crystal; space group; functional; lead of the best altermagnetic order over the best other [meV per magnetic atom]
CoNi₃; Pmma; r2SCAN; -78.9